Computed values

Formula, Space group, Theory, Calculated VBM–CBM gap [eV]
tetragonal Ni4Cu3Zn, "I4/mmm, #139", WC, 0.00